Computed values

| Compound | Symmetry | Functional | N(E_F) [per eV per atom] |
|---|---|---|---|
| orthorhombic Pt3Sn2Bi | Cmcm | r2SCAN meta-GGA | 0.39 |
| cubic LaAuInGa | F-43m | r2SCAN meta-GGA | 0.35 |
| LaFeNiP2 | I-4m2 | r2SCAN meta-GGA | 0.57 |
| Ca2AuZn4Ga3 | P-4m2 | r2SCAN meta-GGA | 0.39 |
| monoclinic Sc3ZnGa3 | C2/m | r2SCAN meta-GGA | 0.48 |
| cubic Gd3ScO | Pm-3m | r2SCAN meta-GGA | 0.98 |
| cubic MgHfRuRh | F-43m | r2SCAN meta-GGA | 0.55 |
| tetragonal Pt5ZnP | P4/mmm | r2SCAN meta-GGA | 0.40 |